DFT results

crystal & symmetry & theory & result \\
\hline
Ta2AuZn & P4mm & r2SCAN & number of electrons in occupied 5d states per Ta atom 4.2; band center ε_5d − EF of occupied Ta states -2.10 eV; number of electrons in occupied 5d states per Au atom 9.6; band center ε_5d − EF of occupied Au states -5.31 eV; number of electrons in occupied 3d states per Zn atom 9.9; band center ε_3d − EF of occupied Zn states -7.60 eV \\
V6SiP & Pm-3 & r2SCAN & number of electrons in occupied 3d states per V atom 4.1; band center ε_3d − EF of occupied V states -1.55 eV; number of electrons in occupied 3p states per Si atom 3.2; band center ε_3p − EF of occupied Si states -3.52 eV; number of electrons in occupied 3p states per P atom 3.8; band center ε_3p − EF of occupied P states -4.83 eV \\
K2Se2O5 & P1 & r2SCAN & number of electrons in occupied 3p states per K atom 6.0; potassium 3p band centre (filled states only, valence band top at zero) -11.60 eV; number of electrons in occupied 4p states per Se atom 2.2; selenium 4p band centre (filled states only, valence band top at zero) -4.57 eV; number of electrons in occupied 2p states per O atom 4.9; oxygen 2p band centre (filled states only, valence band top at zero) -2.30 eV \\
Sc2CrGaC & P4/mmm & r2SCAN & number of electrons in occupied 3d states per Sc atom 1.8; band center ε_3d − EF of occupied Sc states -2.19 eV; number of electrons in occupied 3d states per Cr atom 4.9; band center ε_3d − EF of occupied Cr states -1.93 eV; number of electrons in occupied 4s states per Ga atom 1.3; band center ε_4s − EF of occupied Ga states -6.41 eV \\